DFT results

We ran GAM on ZrGeO4 (space group Cmmm) (+3% biaxial strain in the (001) plane, other dimensions held) and found that its softest optical mode frequency at q = 0 (negative if unstable) is 121.5 cm-1.

When MgSiO3 (enstatite, Pbca) at ambient pressure is measured, the thermal conductivity is 4.34 W/(m K) (293 K) and the thermal conductivity is 4.47 W/(m K) (293 K). We ran DFT-r2SCAN on LiNbO3-type magnesium metasilicate (at p = 3 GPa) and found that its softest optical mode frequency at q = 0 (negative if unstable) is 290.8 cm-1, its average lattice thermal conductivity at 300 K is 23.67 W/m·K, its lattice contribution to the thermal conductivity normal to the c axis at 300 K is 23.95 W/m·K, its c-axis lattice thermal conductivity at 300 K is 23.09 W/m·K and its average κ_L at 300 K (isotopically pure) is 24.07 W/m·K.